HSE gives ScAg2YS4 (P2/m, monoclinic) a calculated band gap of 2.51 eV.
SCAN+rVV10 gives fluorite-type CoSi2 (+1% (111) biaxial strain) a calculated band gap of 0.00 eV.
HSE predicts that Sc3BC3 (Cmcm, orthorhombic) has a calculated band gap of 0.00 eV.
DD-r2SCANH with spin-orbit coupling gives Be2MgTe3 (Cc, monoclinic) a calculated band gap of 2.91 eV.
HSE predicts that YAsO2F2 (P-4m2) has a calculated band gap of 1.05 eV.
HSE gives IrSbTe (P2_13, cubic) a calculated band gap of 1.26 eV.
HSE06+D3(BJ) gives Pt2TaS3Se3 (P3m1, trigonal) a calculated band gap of 0.00 eV.
HSE gives Sn2PtNiMg2Li2 (P-4m2, tetragonal) a calculated band gap of 0.00 eV.
HSE gives KAgPu2S4 (Cmcm) a calculated band gap of 1.76 eV.
HSE06+D3(BJ) gives SnMgO3 (P2_1/m, monoclinic) (+3% (001) biaxial strain) a calculated band gap of 3.44 eV. In the lab, SnMgO3 (phase not stated) shows an optical gap of 3.38 eV (film, direct allowed, spray-deposited from 1:1 Mg:Sn solution, annealed at 500 C, Tauc plot).
HSE gives NiSrH6 (R-3m, rhombohedral) a calculated band gap of 3.02 eV.
HSE gives Pd2GeO6 (Pnnm, orthorhombic) a calculated band gap of 1.81 eV.
r²SCAN gives Nb2Co2Pd (P4/mbm) a calculated band gap of 0.00 eV.
HSE predicts that CrPtO4 (I4_1md, tetragonal) has a calculated band gap of 0.00 eV.
GGA-PBEsol gives Ti2LaNaO6 (P4/mmm, tetragonal) (uniaxial strain ε = -0.8% along [110]) a calculated band gap of 2.00 eV.
HSE gives C8H12O2 (P21/c) a calculated band gap of 5.88 eV.